{"formula": "CaV4O10", "sg": "Pm", "case": "Zr-on-vanadium substitution (site 1 of 4), 1 in every 8 substituted", "xc": "HSE", "remark": "doubtful: the result may have an error that comes from the set-up or the analysis", "electron spin polarization in an energy window around E_F [%]": -49.92, "M_tot per cell [Bohr magnetons]": 1}
{"formula": "BaV3O8", "sg": "C2/m", "case": "(001)-plane biaxial strain: +1%", "xc": "GGA-PBEsol", "electron spin polarization in an energy window around E_F [%]": 76.57, "maximum spin magnetic moment on a single atom [Bohr magnetons]": 0.804, "elastic strain energy [meV/atom]": 0.694, "average in-plane stress (tensile positive) [GPa]": 1.011}
{"formula": "HfTi2VN4", "sg": "P4mm", "case": "Sn-on-Ti substitution (site 1 of 2), 1 in every 8 substituted", "xc": "r²SCAN", "electron spin polarization in an energy window around E_F [%]": 22.10, "M_tot per cell [Bohr magnetons]": 7.829, "maximum spin magnetic moment on a single atom [Bohr magnetons]": 1.702}
{"formula": "RhCo2Ag", "sg": "P3m1", "case": "Zn-on-Co substitution (next to 9 Co and 3 Rh), 1 in every 18 substituted", "xc": "r²SCAN+rVV10", "electron spin polarization in an energy window around E_F [%]": -47.51, "M_tot per cell [Bohr magnetons]": 38.49, "maximum spin magnetic moment on a single atom [Bohr magnetons]": 2.158}